## ordered Ga1.5Al0.5O3 (R-3, rhombohedral), Mg dopant on an Al site (Mg_Al)
r2SCAN with HSE06 band edges results
number of singly occupied orbitals in the +1 charge state: 0.00
number of singly occupied orbitals in the 0 charge state: 1
number of singly occupied orbitals in the -1 charge state: 0.00

## monoclinic barium orthotitanate, C dopant on an O site (C_O), on the 4e position, fractional coordinates 0.14, 0.68, 0.64
r2SCAN with HSE06 band edges results
remark: further charges may be stable
number of singly occupied orbitals in the +4 charge state: 0.00
number of singly occupied orbitals in the +1 charge state: 1
number of singly occupied orbitals in the 0 charge state: 2
number of singly occupied orbitals in the -1 charge state: 1
number of singly occupied orbitals in the -2 charge state: 0.00

## CuAuGa2O4 (P-6m2, hexagonal), vacancy on the Ga sublattice (V_Ga)
r2SCAN with HSE06 band edges results
number of singly occupied orbitals in the -1 charge state: 0.00
number of singly occupied orbitals in the -2 charge state: 1
number of singly occupied orbitals in the -3 charge state: 0.00

## Sr2Bi2O7 (Imma, orthorhombic), Li dopant on a Sr site (Li_Sr), at (0, 0, 0), Wyckoff 4a
r2SCAN with HSE06 band edges results
number of singly occupied orbitals in the +1 charge state: 0.00
number of singly occupied orbitals in the 0 charge state: 1
number of singly occupied orbitals in the -1 charge state: 0.00

## cubic Ag2O (Pn-3m), interstitial O
r2SCAN with HSE06 band edges results
number of singly occupied orbitals in the +1 charge state: 1
number of singly occupied orbitals in the 0 charge state: 0.00
number of singly occupied orbitals in the -1 charge state: 1

## LiSi2N3 (Cmc21, orthorhombic), O dopant on a N site (O_N), at (0, 0.23, 0.57), Wyckoff 4a
r2SCAN with HSE06 band edges results
number of singly occupied orbitals in the +1 charge state: 0.00
number of singly occupied orbitals in the -1 charge state: 0.00
number of singly occupied orbitals in the -2 charge state: 1
number of singly occupied orbitals in the -3 charge state: 0.00

## KNa2O(OH) (I4mm), N on O's site, site 2a at 0 0 0.36
r2SCAN with HSE06 band edges results
number of singly occupied orbitals in the 0 charge state: 1
number of singly occupied orbitals in the -1 charge state: 0.00

## ordered Mg0.2Cd0.8S (I-4, tetragonal), Ce dopant on a Cd site (Ce_Cd)
r2SCAN+rVV10 with HSE06 band edges results
remark: further charges may be stable
number of singly occupied orbitals in the +2 charge state: 0.00
number of singly occupied orbitals in the +1 charge state: 1

## BaSnSi3O9 (P-6c2), Si vacancy
r2SCAN with HSE06 band edges results
number of singly occupied orbitals in the +2 charge state: 0.00
number of singly occupied orbitals in the +1 charge state: 1
number of singly occupied orbitals in the 0 charge state: 2
number of singly occupied orbitals in the -1 charge state: 1
number of singly occupied orbitals in the -2 charge state: 0.00
number of singly occupied orbitals in the -3 charge state: 1

## CaAs2O6 (P-31m), Li on Ca's site
r2SCAN with HSE06 band edges results
number of singly occupied orbitals in the +3 charge state: 2

## In6WO12 (R-3, rhombohedral), In self-interstitial (In_i)
r2SCAN with HSE06 band edges results
number of singly occupied orbitals in the +3 charge state: 0.00
number of singly occupied orbitals in the +2 charge state: 1

## hafnium tetraiodide (HfI4) (C2/c, monoclinic), Hf self-interstitial (Hf_i)
r2SCAN+rVV10 with HSE06 band edges results
remark: further charges may be stable
number of singly occupied orbitals in the +4 charge state: 0.00
number of singly occupied orbitals in the +3 charge state: 1
number of singly occupied orbitals in the +1 charge state: 1
number of singly occupied orbitals in the -1 charge state: 1

## Cu2SiTe3 (Cc, monoclinic), Cu antisite on the Si site (Cu_Si)
r2SCAN+rVV10 with HSE06 band edges results
remark: further charges may be stable
number of singly occupied orbitals in the -1 charge state: 2
number of singly occupied orbitals in the -2 charge state: 1
number of singly occupied orbitals in the -3 charge state: 0.00

## Ruddlesden-Popper Ba2ZrO4 (I4/mmm), O vacancy, site 4e at 0 0 0.16
r2SCAN with HSE06 band edges results
remark: further charges may be stable
number of singly occupied orbitals in the +2 charge state: 0.00
number of singly occupied orbitals in the +1 charge state: 1
number of singly occupied orbitals in the 0 charge state: 0.00

## Sr2CuO2Br (R-3m, rhombohedral), vacancy on the Br sublattice (V_Br)
r2SCAN with HSE06 band edges results
number of singly occupied orbitals in the +1 charge state: 0.00
number of singly occupied orbitals in the 0 charge state: 1

## ordered AlAs0.5P0.5 (P-4m2, tetragonal), As self-interstitial (As_i)
r2SCAN with HSE06 band edges results
remark: further charges may be stable
number of singly occupied orbitals in the +3 charge state: 0.00
number of singly occupied orbitals in the +1 charge state: 0.00
number of singly occupied orbitals in the 0 charge state: 1
number of singly occupied orbitals in the -1 charge state: 0.00

## AgGeSbO5 (C2/c), Si on Sb's site
r2SCAN with HSE06 band edges results
remark: further charges may be stable
number of singly occupied orbitals in the 0 charge state: 1
number of singly occupied orbitals in the -1 charge state: 0.00

## magnesium oxide (MgO), Mn dopant on a Mg site (Mn_Mg)
r2SCAN with HSE06 band edges results
number of singly occupied orbitals in the +2 charge state: 3
number of singly occupied orbitals in the +1 charge state: 4
number of singly occupied orbitals in the 0 charge state: 5

## wurtzite-derived beryllium silicon nitride, Be antisite on the Si site (Be_Si)
r2SCAN with HSE06 band edges results
number of singly occupied orbitals in the -1 charge state: 1
number of singly occupied orbitals in the -2 charge state: 0.00

## CdBeTe2 (I-42d), Te on Cd's site
r2SCAN+rVV10 with HSE06 band edges results
number of singly occupied orbitals in the +2 charge state: 0.00
number of singly occupied orbitals in the +1 charge state: 1
number of singly occupied orbitals in the 0 charge state: 0.00
number of singly occupied orbitals in the -1 charge state: 1
number of singly occupied orbitals in the -2 charge state: 0.00

## Cu2Al2TeS3 (C2), Al vacancy
r2SCAN with HSE06 band edges results
number of singly occupied orbitals in the 0 charge state: 1
number of singly occupied orbitals in the -1 charge state: 0.00
number of singly occupied orbitals in the -3 charge state: 0.00

## TaI2Cl3 (P-1, triclinic), Mo dopant on a Ta site (Mo_Ta)
r2SCAN+rVV10 with HSE06 band edges results
number of singly occupied orbitals in the +1 charge state: 0.00
number of singly occupied orbitals in the 0 charge state: 1
number of singly occupied orbitals in the -1 charge state: 2

## monoclinic zinc metasilicate pyroxene, Cr dopant on a Zn site (Cr_Zn), on the 4e position, fractional coordinates 0, 0.77, 0.25
r2SCAN with HSE06 band edges results
number of singly occupied orbitals in the +3 charge state: 1
number of singly occupied orbitals in the +2 charge state: 2
number of singly occupied orbitals in the +1 charge state: 3
number of singly occupied orbitals in the 0 charge state: 4

## BGO (bismuth germanate), Sn dopant on a Bi site (Sn_Bi)
r2SCAN with HSE06 band edges results
number of singly occupied orbitals in the +1 charge state: 0.00
number of singly occupied orbitals in the 0 charge state: 1
number of singly occupied orbitals in the -1 charge state: 0.00

## BaSr2O3 (P-3m1, trigonal), N dopant on an O site (N_O), Wyckoff position 2d (1/3, 2/3, 0.82)
r2SCAN with HSE06 band edges results
remark: further charges may be stable
number of singly occupied orbitals in the +1 charge state: 2
number of singly occupied orbitals in the 0 charge state: 1
number of singly occupied orbitals in the -1 charge state: 0.00

## tricalcium aluminate (Ca3Al2O6) (I4/mmm, tetragonal), O self-interstitial (O_i)
r2SCAN with HSE06 band edges results
remark: further charges may be stable
number of singly occupied orbitals in the -1 charge state: 1
number of singly occupied orbitals in the -2 charge state: 0.00

## Mg2OSe (Pmmn), N on O's site
r2SCAN with HSE06 band edges results
number of singly occupied orbitals in the +1 charge state: 0.00
number of singly occupied orbitals in the 0 charge state: 1
number of singly occupied orbitals in the -1 charge state: 0.00

## Ge(SeO3)2 (P21/c), N on O's site, site 4e at 0.28 0.16 0.98
r2SCAN with HSE06 band edges results
number of singly occupied orbitals in the +3 charge state: 0.00
number of singly occupied orbitals in the +1 charge state: 0.00
number of singly occupied orbitals in the 0 charge state: 1
number of singly occupied orbitals in the -1 charge state: 0.00

## Mg6SeS5 (C2/m, monoclinic), vacancy on the Se sublattice (V_Se)
r2SCAN with HSE06 band edges results
number of singly occupied orbitals in the +2 charge state: 0.00
number of singly occupied orbitals in the +1 charge state: 1
number of singly occupied orbitals in the 0 charge state: 0.00

## LiBaAs (P-6m2, hexagonal), Ba self-interstitial (Ba_i)
r2SCAN+rVV10 with HSE06 band edges results
remark: further charges may be stable
number of singly occupied orbitals in the +2 charge state: 0.00
number of singly occupied orbitals in the +1 charge state: 1

## monoclinic copper germanium sulfide (Cc, monoclinic), Ge antisite on the Cu site (Ge_Cu), at (0.0, 0.25, 0.5), Wyckoff 4a
r2SCAN with HSE06 band edges results
remark: further charges may be stable
number of singly occupied orbitals in the +2 charge state: 1
number of singly occupied orbitals in the +1 charge state: 0.00

## AgCu2NbSe4 (P-42m, tetragonal), Cu antisite on the Nb site (Cu_Nb)
r2SCAN+rVV10 with HSE06 band edges results
number of singly occupied orbitals in the +1 charge state: 1
number of singly occupied orbitals in the 0 charge state: 2
number of singly occupied orbitals in the -1 charge state: 3
number of singly occupied orbitals in the -2 charge state: 2